We ran r2SCAN meta-GGA on Hf2ZrN4 [Cmcm] (at 600 K) and found that its frequency ω at which the normalized cumulative κ_L reaches 50% is 104 cm^-1 and its frequency ω at which the normalized cumulative κ_L reaches 90% is 258 cm^-1.